Calculated properties

Within LDA, In2GaPAs2 (I-4m2) is found to have a conventional cell volume of 298.4 Å³, a number of formula units Z of 2 and a volume per atom of 24.87 Å³. Within PBE+D3(BJ), monoclinic W3TiS2Se6 (Pm, #6) is found to have a unit cell volume (12 atoms) of 233.8 Å³ and a volume per atom of 19.48 Å³. trigonal Ni2In3 (P-3m1, #164) was studied in GGA-PBE, where its volume of the conventional unit cell equals 91.80 Å³, its number of atoms in the cell equals 5 and its volume per atom equals 18.36 Å³. Within MS0, orthorhombic KLiNb2O6 (Amm2, #38) is found to have a cell volume of 256.3 Å³ and a number of formula units Z of 2. Within GGA-PBEsol, face-centered cubic La is found to have a cell volume of 134.8 Å³ and a number of atoms in the cell of 4. Within HSE, orthorhombic MgCuPtZn3 (Amm2, #38) is found to have a unit cell volume (12 atoms) of 190.3 Å³. Within r²SCAN+rVV10, monoclinic LaBiPdS5 (P21/c, #14) is found to have a unit cell volume (Z = 4) of 777.6 Å³. Within r²SCAN, rhombohedral Ca7Ru2O12 (R32, #155) is found to have a unit cell volume (hexagonal axes, 63 atoms) of 819.6 Å³. Within GGA-PBEsol, Ag2SbGaSe4 (C2) is found to have a volume of the conventional unit cell of 433.2 Å³ and a number of formula units Z of 2. Within SevenNet-0 (machine-learned potential), chalcopyrite MgSiAs2 (I-42d, #122) is found to have a volume of the unit cell (16 atoms) of 386.2 Å³. Within r²SCAN+rVV10, monoclinic Rb3AcTh2Te6 (C2/m, #12) is found to have a unit cell volume of 942.0 Å³ and a number of formula units Z of 2. Within GGA-PBEsol, Sr3AsFBr2 (P4/mmm) is found to have a volume of the unit cell (7 atoms) of 220.0 Å³ and a volume per atom of 31.43 Å³.